Computed values

We ran r²SCAN on hexagonal intermetallic Hf5CuSn3 (#193) and found that its volume of the unit cell (18 atoms) is 366.5 Å³.

When InF3 (R-3c) is calculated with r2SCAN+rVV10, the volume of the unit cell (hexagonal axes) is 335.0 Å³ and the number of formula units Z is 6.